Calculated properties

r2SCAN+D4 run on TiGeTe4 [Cmc21, No. 36] finished: ΔE_f = -0.4 eV per atom
r2SCAN meta-GGA run on AgCu8Ca3 [R3m, No. 160] finished: interband part of Im ε(ω) at a photon energy of 3 eV = 6.8, interband part of Im ε(ω) at a photon energy of 5 eV = 4.4
r2SCAN + spin-orbit coupling run on orthorhombic InAgSe2 (remark: The undoped crystal's own electrons and holes change the coefficient by 10 μV/K or more up to 10¹⁸ per cm³ at 600 K and up to 10¹⁹ at 900 K, and the second set's often at heavier doping and lower temperature too. Those values, of which some even have their sign reversed, hang on the gap, and on giving electrons and holes the same relaxation time. r2SCAN usually makes a gap too narrow. HSE06 gives these bands a gap of 0.99 eV) finished: ratio of electrical conductivity to relaxation time at room temperature without doping = 0.00011 ×10¹⁸ per Ω m s, ratio of electrical conductivity to relaxation time at 600 K without doping = 0.034 ×10¹⁸ per Ω m s, ratio of electrical conductivity to relaxation time at 900 K without doping = 0.30 ×10¹⁸ per Ω m s
r2SCAN meta-GGA run on CuInO5P [Pnma, No. 62] finished: largest spin magnetic moment in an atom-centered sphere = 0.67 μB, stabilization energy of the best altermagnetic state over the best competing magnetic state = -0.4 meV per magnetic atom
r2SCAN+rVV10 with HSE06 band edges run on PdGeO4 [C2/m, No. 12], Va_Ge, in equilibrium with the competing phases the host would decompose into finished: formation energy E_f of the defect with charge +2 for a Fermi level at the top of the valence band = 3.50 eV, formation energy E_f of the defect with charge +1 for a Fermi level at the top of the valence band = 3.72 eV, formation energy E_f of the defect with charge 0 for a Fermi level at the top of the valence band = 4.54 eV, formation energy E_f of the defect with charge -1 for a Fermi level at the top of the valence band = 6.40 eV, formation energy E_f of the defect with charge -2 for a Fermi level at the top of the valence band = 8.91 eV, formation energy E_f of the defect with charge -3 for a Fermi level at the top of the valence band = 11.91 eV
r2SCAN meta-GGA run on V2Zn3CaO8 [R-3m, No. 166] finished: ΔE_f = -2.2 eV per atom
SevenNet-l3i5 (machine-learned potential) run on Zn2KBO3Cl2 [R32, No. 155] (remark: without LO-TO splitting) finished: highest-frequency Γ mode without LO–TO splitting = 1210 cm^-1
r2SCAN+rVV10 run on SnUTl2Se4 [P2/m, No. 10] finished: depth of the other spin channel's band edge below the valence band maximum = 0.09 eV, opposite-spin conduction band edge above the CBM = 0.52 eV
r2SCAN+rVV10 run on CeTl2GeSe4 [P2/m, No. 10] finished: Bader partial charge averaged over Tl sites = 0.54 e, Bader partial charge averaged over Ce sites = 1.80 e, Bader partial charge averaged over Ge sites = 0.77 e, Bader partial charge averaged over Se sites = -0.91 e
r2SCAN meta-GGA run on (111) WTiO4 surface [P21/c, No. 14] finished: work function = 5.1 eV
N12 run on (010) LiC2HO2 surface [P-1, No. 2], thickness t = 9.4 Å finished: surface ionization energy = 6.2 eV
r2SCAN+rVV10 run on OsAg3Br9 [Cc, No. 9] finished: Bader partial charge averaged over Ag sites = 0.59 e, Bader partial charge averaged over Os sites = 1.16 e, Bader partial charge averaged over Br sites = -0.32 e
r2SCAN meta-GGA run on Ir2Ba5O10 [C2221, No. 20] finished: Ba 5p electron count per atom (filled states) = 5.9, normalized first moment of the occupied Ba 5p projected density of states about the VBM = -11.84 eV, Ir 5d electron count per atom (filled states) = 6.4, normalized first moment of the occupied Ir 5d projected density of states about the VBM = -4.58 eV, O 2p electron count per atom (filled states) = 5.1, normalized first moment of the occupied O 2p projected density of states about the VBM = -3.10 eV
r2SCAN meta-GGA run on Co2GdB2 [I4/mmm, No. 139] finished: stiffness coefficient c11 = 343 GPa, stiffness coefficient c12 = 101 GPa, stiffness coefficient c13 = 79.0 GPa, stiffness coefficient c33 = 207 GPa, stiffness coefficient c44 = 95.5 GPa, stiffness coefficient c66 = 159 GPa
vdW-DF-cx run on UN [Fm-3m, No. 225] finished: magnetic moment = 0.6 μ_B/atom
r2SCAN meta-GGA run on β-ZnCePO finished: bulk modulus B = 97 GPa